CaMg2Au6 [Immm] / hybrid DFT (HSE06) / computed band-gap energy: 0.00 eV
CdBeTe2 [I-42d], p-type transport / HSE06 + spin-orbit coupling / highest power factor normalised by the relaxation time at 300 K: 5.9 ×10¹⁰ W/(m K² s) / highest power factor normalised by the relaxation time at 600 K: 17 ×10¹⁰ W/(m K² s) / highest power factor normalised by the relaxation time at 900 K: 32 ×10¹⁰ W/(m K² s)
SrIn2O4 [Pnma] / DFT (r2SCAN) / c-axis hole mass mh,c: 2.7 m_e / hole effective mass along [010]: 4.5 m_e / mh* (∥ a): 8.9 m_e
Ca2MgIn2 [C2/m] / DFT (r2SCAN) / computed band-gap energy: 0.00 eV
Ti4NiIr [P4/mmm] / DFT (r2SCAN) / reflectance at 450 nm: 53 % / reflectance at 550 nm: 59 % / reflectance at 633 nm: 58 % / reflectance at 650 nm: 57 %
K2SO4 [Pnma] / hybrid DFT (HSE06) / computed band-gap energy: 7.37 eV
beta-As2Te3 [R-3m], p-type transport / HSE06 + spin-orbit coupling / highest power factor normalised by the relaxation time at 300 K: 14 ×10¹⁰ W/(m K² s) / highest power factor normalised by the relaxation time at 600 K: 46 ×10¹⁰ W/(m K² s) / highest power factor normalised by the relaxation time at 900 K: 89 ×10¹⁰ W/(m K² s)
Mg4Pd15Bi [P4/mmm] / DFT (r2SCAN) / Fermi-level density of states g(EF) in the presence of SOC: 0.77 per eV per atom
MgLa2ZrO [P4/mmm] / MACE-MPA-0 (machine-learned potential) / cell volume per atom: 24.0 Å³ per atom
Sn3TeSe8 [R-3m], 300 K / r²SCAN+rVV10 / a-axis lattice thermal conductivity of a single 100 nm grain: 3.9 W/mK / lattice thermal conductivity along the b axis within a single 100 nm grain: 3.9 W/mK / c-axis lattice thermal conductivity of a single 100 nm grain: 0.59 W/mK
VTe5 [Cmcm] / HSE06+D3(BJ) (remark: doubtful) / spin polarization near the Fermi level: 54.62 %
Rb3TlU2Te6 [C2/m] / r²SCAN+rVV10 / per-atom electron population of the occupied Rb(4p) states: 6.0 / occupied Rb 4p band center relative to the valence band maximum: -11.32 eV / per-atom electron population of the occupied Tl(6s) states: 1.9 / occupied Tl 6s band center relative to the valence band maximum: -4.26 eV / per-atom electron population of the occupied Tl(6p) states: 1.2 / per-atom electron population of the occupied U(6d) states: 2.4
V6IrAu [Pm-3] / DFT (r2SCAN) / cell volume per atom: 13.8 Å³ per atom
CuHg2InS4 [Pmn2_1], S-site vacancy (V_S), 2a site at x = 0, y = 0.16, z = 0.65, growth conditions giving the lowest defect formation energy / r²SCAN with HSE06 band edges (remark: further charges may be stable) / defect formation energy at the valence band maximum (q = +2): 0.59 eV / defect formation energy at the valence band maximum (q = 0): 1.16 eV / defect formation energy at the valence band maximum (q = -1): 2.36 eV
ferroelectric orthorhombic ZrO2, Ti substitutional on Zr (Ti_Zr) / r²SCAN with HSE06 band edges / luminescence band width at 300 K for capture of a hole by the defect with charge -1: 0.64 eV
CrOF3 [P41] / r²SCAN+U / spontaneous magnetization: 0.20 T
ZrCuGe2 [P4/nmm], dilute Bi impurity / DFT (r2SCAN) (remark: it replaces Ge) / solution energy at the solubility limit: 0.82 eV / misfit volume ΔV: 11.5 Å³ per solute atom
Fe2CoPdPt4 [P4mm] / DFT (r2SCAN) / first-neighbor distance r(Co–Pt): 2.61 Å / first-neighbor distance r(Fe–Pt): 2.64 Å / Pd–Pd nearest-neighbor distance: 2.72 Å
Ta2Ni3Se8 [Pbam] / DFT (r2SCAN) / energy above the convex hull: 0.0 meV per atom / atomisation energy per atom: 4.54 eV per atom / calculated density: 6.92 g/cc / ΔEf with SOC: -0.689 eV per atom
AgPbPuSe3 [P21/m] / r²SCAN+rVV10 / spontaneous magnetization: 0.37 T
RuAl2 [I4/mmm], +2.25% uniaxial strain along [001] / DFT (r2SCAN) / cell parameter a: 3.104 Å / cell parameter along the c axis: 8.631 Å / calculated density: 6.192 g/cc / avg. NN distance rNN: 2.581 Å / shortest bond length from Al to its first coordination sphere: 2.581 Å / maximum first-shell bond length around aluminum: 3.104 Å [observed: unstrained RuAl2 (Fddd): density = 6.206 g/cm³ (X-ray)]
GaNbO4 [C2/m] / hybrid DFT (HSE06) / computed lowest direct bandgap: 5.41 eV / computed E_gap with SO coupling: 5.12 eV
LaNbO4 [C2/m] / DFT (r2SCAN) / formation enthalpy: -3.27 eV per atom
ZnSn2O5 [Cmcm] / r²SCAN + spin-orbit coupling / intrinsic conductivity normalised by the relaxation time τ at 900 K: 0.00050 ×10¹⁸ per Ω m s
Li2Bi(CO3)(PO4) [P2_1] / r²SCAN shifted to the HSE06 gap + spin-orbit coupling / principal refractive index at 589 nm (21° from a): 1.79 / refractive index nb at 589 nm: 1.82 / n(589 nm) at 11° from c: 1.92
LaRu2Ge2 [I4/mmm], neutral La-site vacancy (V_La), La-rich / DFT (r2SCAN) / formation energy without structural relaxation: 4.95 eV / total moment difference (final − initial): 0.0 Bohr magnetons
Mg2Au3Al2 [C2/m] / DFT (r2SCAN) / dip position in the reflection spectrum: 580 nm / reflectivity at the bottom of the spectral dip: 63 %
Zr2Ir2Ga [Immm] / DFT (r2SCAN) / mean Bader charge on zirconium atoms: 1.68 e / mean Bader charge on iridium atoms: -1.79 e / mean Bader charge on gallium atoms: 0.23 e
Hf3ZnGa3 [C2/m], Ge substitutional on Ga (Ge_Ga) (next to 1 Ga, 5 Hf and 3 Zn), sublattice concentration 1/18 / DFT (r2SCAN) / cell parameter a: 10.11 Å / unit-cell edge length b: 3.946 Å / cell parameter along the c axis: 13.13 Å / ⟨d⟩ from the doped site to its 9 NNs: 2.722 Å / atomic volume change ΔΩ/Ω0: -0.011 %
UPd2Si2 [I4/mmm], +2.4% biaxial strain in the (001) plane / hybrid DFT (HSE06) / computed band-gap energy: 0.00 eV [observed: unstrained UPd2Si2 (ThCr2Si2 type, I4/mmm): band gap = 0 eV (a metal, no gap)]
cubic TbHg(110)/cubic lead selenide (110) / r²SCAN+rVV10 / shortest interatomic distance across the interface: 2.81 Å
NiPt [Pmmm] / hybrid DFT (HSE06) / computed band-gap energy: 0.00 eV [observed: Pt0.5Ni0.5 (alloy, disordered fcc, Fm-3m): band gap = 0 eV (a metal, no gap)]